Li4Ca3Mn2N6 (C2/m, #12) / r2SCAN / hole mass 2° off [10−1]: 2.9 m0 / hole eff. mass (b direction): 7.3 m0 / hole mass 3° off [101]: 10 m0
C10H10Br2Cl6N2Sn (P21/c, #14) / r2SCAN+rVV10 / hole eff. mass (b direction): 8.6 m0 / hole effective mass at 4 degrees from the crystallographic c direction: 14 m0 / m* of holes at 4° from the normal to (100): 16 m0